Simulation summary

1. cubic CaPd₂Bi (No. 225): r2SCAN meta-GGA distance to the convex hull 43 meV/atom, cohesive energy (E_coh) 3.76 eV per atom, total DOS at the Fermi energy 0.42 per eV per atom, unenhanced Sommerfeld coefficient γ 3.96 mJ/(mol K²), mass density 9.43 g/cm^3, formation enthalpy with spin-orbit coupling -0.570 eV per atom